Computed values

| crystal | symmetry | theory | R(450 nm) [%] | R(550 nm) [%] | R(633 nm) [%] | R(650 nm) [%] |
|---|---|---|---|---|---|---|
| rhombohedral Ba₅La₃S₈ | R-3m, no. 166 | r2SCAN+rVV10 | 9 | 5 | 7 | 7 |